Computed values

We ran r²SCAN0 on B2 ErAu and found that its cell volume is 44.10 Å³, its number of atoms in the cell is 2 and its volume per atom is 22.05 Å³.
When CsLiGa₂I₈ (R3̄) is calculated with r²SCAN+rVV10, the cell volume (hexagonal axes) is 1398 Å³, the number of formula units Z is 3 and the volume per atom is 38.84 Å³.